Computed values

formula	space group	method	result
Li$_{2}$SrCrN$_{3}$	Pbca	r²SCAN	EFG V$_{zz}$ (Sr) -7.35 ×10²¹ V/m²; η$_{Q}$(Sr) 0.22; magnitude of the Sr quadrupole coupling constant 54.2 MHz; Sr NQR frequency ν$_{NQR}$ (highest line) 8.99 MHz; EFG V$_{zz}$ (Cr) -3.67 ×10²¹ V/m²; η$_{Q}$(Cr) 0.59
Sr$_{3}$Pd$_{8}$Zn	R3m	r²SCAN	EFG V$_{zz}$ (Zn) -2.81 ×10²¹ V/m²; η$_{Q}$(Zn) 0.00; magnitude of the Zn quadrupole coupling constant 8.28 MHz; Zn NQR frequency ν$_{NQR}$ (highest line) 2.48 MHz
YCuSn$_{3}$	Pbcm	r²SCAN	EFG V$_{zz}$ (Y) 1.26 ×10²¹ V/m²; η$_{Q}$(Y) 0.08; EFG V$_{zz}$ (Cu) 1.35 ×10²¹ V/m²; η$_{Q}$(Cu) 0.49; magnitude of the Cu quadrupole coupling constant 7.21 MHz; Cu NQR frequency ν$_{NQR}$ (highest line) 3.74 MHz
Ca$_{3}$La$_{2}$Sn$_{4}$	P2$_{1}$/c	r²SCAN	EFG V$_{zz}$ (La) 6.42 ×10²¹ V/m²; η$_{Q}$(La) 0.78; magnitude of the La quadrupole coupling constant 32.0 MHz; La NQR frequency ν$_{NQR}$ (highest line) 6.40 MHz
Ca$_{5}$Pd$_{2}$Ag	I4/mcm	r²SCAN	EFG V$_{zz}$ (Pd) -6.53 ×10²¹ V/m²; η$_{Q}$(Pd) 0.20; magnitude of the Pd quadrupole coupling constant 104 MHz; Pd NQR frequency ν$_{NQR}$ (highest line) 31.0 MHz; EFG V$_{zz}$ (Ag) -4.25 ×10²¹ V/m²; η$_{Q}$(Ag) 0.00
La$_{2}$Pd$_{4}$Zn$_{3}$Al	P$\bar{4}$m2	r²SCAN	EFG V$_{zz}$ (La) -1.36 ×10²¹ V/m²; η$_{Q}$(La) 0.07; magnitude of the La quadrupole coupling constant 6.76 MHz; La NQR frequency ν$_{NQR}$ (highest line) 1.45 MHz; EFG V$_{zz}$ (Al) -0.90 ×10²¹ V/m²; η$_{Q}$(Al) 0.00
Cs$_{2}$PuO$_{2}$Br$_{4}$	P2$_{1}$/c	r2SCAN+U	EFG V$_{zz}$ (Cs) 1.83 ×10²¹ V/m²; η$_{Q}$(Cs) 0.72; magnitude of the Cs quadrupole coupling constant 0.151 MHz; Cs NQR frequency ν$_{NQR}$ (highest line) 0.031 MHz; EFG V$_{zz}$ (O) 2.83 ×10²¹ V/m²; η$_{Q}$(O) 0.15
Y$_{3}$Ir$_{2}$In$_{4}$	P$\bar{6}$	r²SCAN	EFG V$_{zz}$ (Y) 2.54 ×10²¹ V/m²; η$_{Q}$(Y) 0.17
Sc$_{2}$Fe$_{2}$GeSiC	Cm	r²SCAN	EFG V$_{zz}$ (C) -2.02 ×10²¹ V/m²; η$_{Q}$(C) 0.51
Sc3AgAl3Si2	P-62m	r²SCAN	EFG V$_{zz}$ (Sc) 0.95 ×10²¹ V/m²; η$_{Q}$(Sc) 0.23; magnitude of the Sc quadrupole coupling constant 5.07 MHz; Sc NQR frequency ν$_{NQR}$ (highest line) 1.08 MHz; EFG V$_{zz}$ (Ag) -3.14 ×10²¹ V/m²; η$_{Q}$(Ag) 0.00
C$_{10}$H$_{11}$NO$_{4}$	P$\bar{1}$	r2SCAN+rVV10	EFG V$_{zz}$ (N) -4.98 ×10²¹ V/m²; η$_{Q}$(N) 0.33; magnitude of the N quadrupole coupling constant 2.46 MHz; N NQR frequency ν$_{NQR}$ (highest line) 2.05 MHz
BaCaZn2In2	P-3m1	r²SCAN	EFG V$_{zz}$ (In) 13.2 ×10²¹ V/m²; η$_{Q}$(In) 0.00; magnitude of the In quadrupole coupling constant 246 MHz; In NQR frequency ν$_{NQR}$ (highest line) 41.0 MHz
Ti$_{2}$Pd$_{9}$Sb	P4/mmm	r²SCAN	EFG V$_{zz}$ (Ti) -0.23 ×10²¹ V/m²; η$_{Q}$(Ti) 0.00; magnitude of the Ti quadrupole coupling constant 1.38 MHz; Ti NQR frequency ν$_{NQR}$ (highest line) 0.295 MHz; EFG V$_{zz}$ (Sb) 3.27 ×10²¹ V/m²; η$_{Q}$(Sb) 0.00
Sc$_{2}$MnGa$_{5}$	I4/mmm	r²SCAN	EFG V$_{zz}$ (Sc) 0.55 ×10²¹ V/m²; η$_{Q}$(Sc) 0.59; magnitude of the Sc quadrupole coupling constant 2.93 MHz; Sc NQR frequency ν$_{NQR}$ (highest line) 0.605 MHz; EFG V$_{zz}$ (Mn) 1.42 ×10²¹ V/m²; η$_{Q}$(Mn) 0.10
Y$_{6}$MnSb$_{2}$	P$\bar{6}$2m	r2SCAN+rVV10	EFG V$_{zz}$ (Mn) 0.45 ×10²¹ V/m²; η$_{Q}$(Mn) 0.00; magnitude of the Mn quadrupole coupling constant 3.60 MHz; Mn NQR frequency ν$_{NQR}$ (highest line) 1.08 MHz; EFG V$_{zz}$ (Sb) 0.97 ×10²¹ V/m²; η$_{Q}$(Sb) 0.00
Y2Mg3Ni2	Cmmm	r²SCAN	EFG V$_{zz}$ (Y) 2.40 ×10²¹ V/m²; η$_{Q}$(Y) 0.81; EFG V$_{zz}$ (Ni) 5.65 ×10²¹ V/m²; η$_{Q}$(Ni) 0.61; magnitude of the Ni quadrupole coupling constant 22.1 MHz; Ni NQR frequency ν$_{NQR}$ (highest line) 11.7 MHz
MgPt$_{9}$Sn$_{2}$	P4/mmm	r²SCAN	EFG V$_{zz}$ (Mg) -0.07 ×10²¹ V/m²; η$_{Q}$(Mg) 0.00; magnitude of the Mg quadrupole coupling constant 0.315 MHz; Mg NQR frequency ν$_{NQR}$ (highest line) 0.094 MHz; EFG V$_{zz}$ (Sn) 1.12 ×10²¹ V/m²; η$_{Q}$(Sn) 0.00
Rb$_{2}$InHCl$_{6}$	Cm	r2SCAN+rVV10	EFG V$_{zz}$ (Rb) 2.16 ×10²¹ V/m²; η$_{Q}$(Rb) 0.24; magnitude of the Rb quadrupole coupling constant 6.98 MHz; Rb NQR frequency ν$_{NQR}$ (highest line) 3.52 MHz; EFG V$_{zz}$ (In) 7.88 ×10²¹ V/m²; η$_{Q}$(In) 0.32
RbRh(SO$_{4}$)$_{2}$	C2/m	r²SCAN	EFG V$_{zz}$ (Rb) -4.90 ×10²¹ V/m²; η$_{Q}$(Rb) 0.47; magnitude of the Rb quadrupole coupling constant 15.8 MHz; Rb NQR frequency ν$_{NQR}$ (highest line) 8.20 MHz; EFG V$_{zz}$ (Rh) 1.65 ×10²¹ V/m²; η$_{Q}$(Rh) 0.46
La$_{8}$SiTe$_{4}$S$_{3}$	R$\bar{3}$m	r2SCAN+rVV10	EFG V$_{zz}$ (Si) 0.23 ×10²¹ V/m²; η$_{Q}$(Si) 0.00; EFG V$_{zz}$ (S) -0.56 ×10²¹ V/m²; η$_{Q}$(S) 0.99; magnitude of the S quadrupole coupling constant 0.934 MHz; S NQR frequency ν$_{NQR}$ (highest line) 0.538 MHz
SrMnFeP2 (strontium manganese iron phosphide)	I-4m2	r²SCAN	EFG V$_{zz}$ (Sr) -2.07 ×10²¹ V/m²; η$_{Q}$(Sr) 0.00; magnitude of the Sr quadrupole coupling constant 15.2 MHz; Sr NQR frequency ν$_{NQR}$ (highest line) 2.54 MHz; EFG V$_{zz}$ (Mn) 3.56 ×10²¹ V/m²; η$_{Q}$(Mn) 0.00
PbAs2O6	P63/mcm	r²SCAN	EFG V$_{zz}$ (O) -11.6 ×10²¹ V/m²; η$_{Q}$(O) 0.78; magnitude of the O quadrupole coupling constant 7.20 MHz; O NQR frequency ν$_{NQR}$ (highest line) 1.98 MHz
Ta$_{5}$Mn$_{4}$Pd	P4/mmm	r²SCAN	EFG V$_{zz}$ (Pd) -7.04 ×10²¹ V/m²; η$_{Q}$(Pd) 0.00; magnitude of the Pd quadrupole coupling constant 112 MHz; Pd NQR frequency ν$_{NQR}$ (highest line) 33.7 MHz
Zr$_{2}$WO$_{4}$(PO$_{4}$)$_{2}$	Pbcn	r²SCAN	EFG V$_{zz}$ (Zr) -5.06 ×10²¹ V/m²; η$_{Q}$(Zr) 0.22; magnitude of the Zr quadrupole coupling constant 21.5 MHz; Zr NQR frequency ν$_{NQR}$ (highest line) 6.40 MHz; EFG V$_{zz}$ (W) 3.60 ×10²¹ V/m²; η$_{Q}$(W) 0.39